crystal & symmetry & functional & remark & largest atomic moment [μB] & magnetisation [T] & lead of parallel spins over the best other order [meV per magnetic atom] \\
\hline
Sc23TcSe24S24 & P1 & r²SCAN & the magnetic order is undecided & 1.43 & 0.02 & 0.0 \\
monoclinic Cu$_{2}$CoSiO$_{5}$ & C2/m, #12 & r2SCAN+U & - & 2.60 & 0.00 & -10 \\